## AlCu2IrSc4 (#166)
r2SCAN results
N(E_F): 0.56 per eV per atom

## AuGeTe (#1)
r²SCAN+rVV10 results
N(E_F): 0.033 per eV per atom

## Nb9Ni4Ge (I4/mcm)
r2SCAN results
N(E_F): 0.93 per eV per atom

## WMo2 (Fmmm)
r2SCAN results
N(E_F): 0.48 per eV per atom

## Sn2Zn2Eu (#129)
r2SCAN results
N(E_F): 0.20 per eV per atom

## V12GaAl3 (Pmmm)
r2SCAN results
N(E_F): 1.10 per eV per atom

## Sn2La2Sr (#127)
r2SCAN results
N(E_F): 0.37 per eV per atom

## Ag6SeF5 (#12)
r2SCAN results
N(E_F): 0.52 per eV per atom

## Zr2Ir3Si5 (Ibam)
r2SCAN results
N(E_F): 0.23 per eV per atom

## Rh5TiAs (#123)
r2SCAN results
N(E_F): 0.58 per eV per atom

## Ga3PdScY2Ge2 (#38)
r2SCAN results
N(E_F): 0.41 per eV per atom

## La2Ru3RhSi4 (P-4m2)
r2SCAN results
N(E_F): 0.43 per eV per atom

## Zn2Fe5B2 (#64)
r2SCAN results
N(E_F): 0.47 per eV per atom

## AgZn2Al (R-3m)
r2SCAN results
N(E_F): 0.26 per eV per atom

## InMgSc2 (#63)
r2SCAN results
N(E_F): 0.59 per eV per atom

## Sn8Au3Ba3 (#12)
r2SCAN results
N(E_F): 0.30 per eV per atom

## CuPtTi2 (#123)
r2SCAN results
N(E_F): 0.84 per eV per atom

## Rh6EuSi4 (#187)
r2SCAN results
N(E_F): 0.64 per eV per atom

## EuB6 (#221)
r2SCAN results
N(E_F): 0.27 per eV per atom

## Ir5TaZr6 (#65)
r2SCAN results
N(E_F): 0.52 per eV per atom

## Fe3Y2Si5 (#128)
r2SCAN results
N(E_F): 0.26 per eV per atom

## Fe4CrMo (#216)
r2SCAN results
N(E_F): 0.56 per eV per atom

## Ca6As2NS (P21/c)
r2SCAN results
N(E_F): 0.20 per eV per atom

## AuAgCs4F (#11)
r2SCAN results
N(E_F): 0.68 per eV per atom

## GaIrSr (#129)
r2SCAN results
N(E_F): 0.12 per eV per atom

## In5La4Ge2 (#10)
r2SCAN results
N(E_F): 0.56 per eV per atom

## ScNiLaS3 (#11)
r2SCAN results
N(E_F): 0.18 per eV per atom

## Ga2Au8Mn (#12)
r2SCAN results
N(E_F): 0.26 per eV per atom

## AlNi14Sb (#123)
r2SCAN results
N(E_F): 1.12 per eV per atom

## Ag5Ga4 (I4/mmm)
r2SCAN results
N(E_F): 0.32 per eV per atom

## TiBaTe3 (#194)
r²SCAN+rVV10 results
N(E_F): 0.40 per eV per atom

## ZnPd2La (#166)
r2SCAN results
N(E_F): 0.46 per eV per atom